{"compound": "ScIrAu₂", "space_group": "P4/mmm, No. 123", "method": "r2SCAN+SOC", "density of states within about 0.4 eV of the Fermi energy [states/eV per atom]": 0.183}
{"compound": "NiAg₂Cu₅", "space_group": "Pmmm, No. 47", "method": "r2SCAN+rVV10", "density of states within about 0.4 eV of the Fermi energy [states/eV per atom]": 0.412}
{"compound": "TiMo₁₁", "space_group": "C2/m, No. 12", "system": "Hf on the Mo site (Hf_Mo) (site 4 of 5), 1 of 33 replaced", "method": "DFT (PBEsol)", "density of states within about 0.4 eV of the Fermi energy [states/eV per atom]": 0.570}
{"compound": "NbW₃Se₇Te", "space_group": "P3m1, No. 156", "system": "S on the Se site (S_Se) (site 4 of 7), 1 of 21 replaced", "method": "DFT (LDA)", "density of states within about 0.4 eV of the Fermi energy [states/eV per atom]": 0.270}
{"compound": "TiTaSe4", "space_group": "C2/m", "method": "r2SCAN-L", "density of states within about 0.4 eV of the Fermi energy [states/eV per atom]": 0.401}
{"compound": "Fe₃Co₄Ga", "space_group": "P4/mmm, No. 123", "method": "DFT (PBEsol)", "density of states within about 0.4 eV of the Fermi energy [states/eV per atom]": 0.680, "spin polarisation in the vicinity of the Fermi level [%]": -45.78, "maximum atom-resolved spin moment [μ_B]": 2.801}
{"compound": "Hf₃IrAl₃Si₂", "space_group": "P31m, No. 157", "method": "r2SCAN+rVV10+SOC", "density of states within about 0.4 eV of the Fermi energy [states/eV per atom]": 0.515}
{"compound": "Co₇Ag₅Cu₂", "space_group": "P3m1, No. 156", "system": "Au on the Cu site (Au_Cu) (site 1 of 2), 16.7% Au substitution", "method": "DFT (PBEsol)", "density of states within about 0.4 eV of the Fermi energy [states/eV per atom]": 0.755, "spin polarisation in the vicinity of the Fermi level [%]": -56.58, "net spin magnetization integrated over the cell [μ_B]": 35.08, "maximum atom-resolved spin moment [μ_B]": 1.767}
{"compound": "Sr4YSe5", "space_group": "I4/m", "system": "neutral Sr vacancy, 30-atom cell", "method": "DFT (r2SCAN)", "density of states within about 0.4 eV of the Fermi energy [states/eV per atom]": 0.180}
{"compound": "Ti₈Fe₃Ni", "space_group": "P422, No. 89", "method": "hybrid DFT (HSE06)", "density of states within about 0.4 eV of the Fermi energy [states/eV per atom]": 0.612}
{"compound": "V₂CrMn", "space_group": "Fm3̄m, No. 225", "system": "neutral N interstitial (Nᵢ), 32-atom host supercell", "method": "DFT (r2SCAN)", "density of states within about 0.4 eV of the Fermi energy [states/eV per atom]": 0.627}
{"compound": "HfNiAuAl", "space_group": "P-3m1", "system": "Ta substituting for Hf, 1 in 8", "method": "rVV10", "density of states within about 0.4 eV of the Fermi energy [states/eV per atom]": 0.473}